First-principles data

compound & symmetry & method & remark & result \\
\hline
rhombohedral Cu3NbTe3Se & No. 160 & r2SCAN with spin–orbit coupling & The undoped crystal's own electrons and holes change the coefficient by 10 μV/K or more up to 10¹⁸ per cm³ at 900 K, and the second set's often at heavier doping and lower temperature too. Those values hang on the gap, and on giving electrons and holes the same relaxation time. r2SCAN usually makes a gap too narrow. HSE06 gives these bands a gap of 1.40 eV & Seebeck coefficient Sa of the undoped material at 600 K 330 μV/K; Seebeck coefficient Sa of the undoped material at 900 K 214 μV/K; intrinsic Scc(600 K) 175 μV/K; intrinsic Scc(900 K) 168 μV/K \\
rhombohedral La2GeI2 & No. 166 & r2SCAN with spin–orbit coupling & The undoped crystal's own electrons and holes change the coefficient by 10 μV/K or more up to 10¹⁹ per cm³ at 600 K and up to 10²⁰ at 900 K, and the second set's often at heavier doping and lower temperature too. Those values, of which some even have their sign reversed, hang on the gap, and on giving electrons and holes the same relaxation time. r2SCAN usually makes a gap too narrow. HSE06 gives these bands a gap of 0.60 eV & Seebeck coefficient α at room temperature without doping -475 μV/K; Seebeck coefficient α at 600 K without doping -272 μV/K; Seebeck coefficient α at 900 K without doping -211 μV/K \\
monoclinic yttrium tin telluride Y2SnTe4 & No. 12 & r2SCAN with spin–orbit coupling & The undoped crystal's own electrons and holes change the coefficient by 10 μV/K or more up to 10¹⁸ per cm³ at 600 K and up to 10¹⁹ at 900 K, and the second set's often at heavier doping and lower temperature too. Those values, of which some even have their sign reversed, hang on the gap, and on giving electrons and holes the same relaxation time. r2SCAN usually makes a gap too narrow. HSE06 gives these bands a gap of 0.77 eV & intrinsic thermopower along the third most conductive direction at room temperature -404 μV/K; intrinsic thermopower along the third most conductive direction at 600 K -99 μV/K; intrinsic thermopower along the third most conductive direction at 900 K -93 μV/K \\
tetragonal strontium calcium antimonide SrCaSb & No. 139 & r2SCAN with spin–orbit coupling & The undoped crystal's own electrons and holes change the coefficient by 10 μV/K or more up to 10¹⁸ per cm³ at 300 K, up to 10²⁰ at 600 K and up to 10²¹ at 900 K, and the second set's often at heavier doping and lower temperature too. Those values, of which some even have their sign reversed, hang on the gap, and on giving electrons and holes the same relaxation time. r2SCAN usually makes a gap too narrow & Seebeck coefficient α at room temperature without doping -356 μV/K; Seebeck coefficient α at 600 K without doping -233 μV/K; Seebeck coefficient α at 900 K without doping -198 μV/K \\
cubic Ag3AsS4 & No. 218 & HSE06 with spin–orbit coupling & - & Seebeck coefficient α at 900 K without doping -458 μV/K \\
monoclinic tantalum selenide TaSe3 & No. 11 & r2SCAN with spin–orbit coupling & The undoped crystal's own electrons and holes change the coefficient by 10 μV/K or more up to 10²⁰ per cm³ at 300 K, up to 10²¹ at 600 K and up to 10²¹ at 900 K, and the second set's often at heavier doping and lower temperature too. Those values hang on the overlap, and on giving electrons and holes the same relaxation time. r2SCAN can close a real gap. HSE06 gives these bands no gap & intrinsic thermopower along the third most conductive direction at room temperature 58 μV/K; intrinsic thermopower along the third most conductive direction at 600 K 26 μV/K; intrinsic thermopower along the third most conductive direction at 900 K 12 μV/K \\
orthorhombic Ag3PO4 & No. 31 & r2SCAN with spin–orbit coupling & The undoped crystal's own electrons and holes change the coefficient by 10 μV/K or more up to 10¹⁹ per cm³ at 600 K and up to 10²⁰ at 900 K, and the second set's often at heavier doping and lower temperature too. Those values, of which some even have their sign reversed, hang on the gap, and on giving electrons and holes the same relaxation time. r2SCAN usually makes a gap too narrow. HSE06 gives these bands a gap of 1.85 eV & Seebeck coefficient α at 600 K without doping -465 μV/K; Seebeck coefficient α at 900 K without doping -325 μV/K \\
ZrTi2Ni4As4 & Pm & HSE06 with spin–orbit coupling & - & intrinsic thermopower along the third most conductive direction at room temperature -10 μV/K; intrinsic thermopower along the third most conductive direction at 600 K -19 μV/K; intrinsic thermopower along the third most conductive direction at 900 K -26 μV/K \\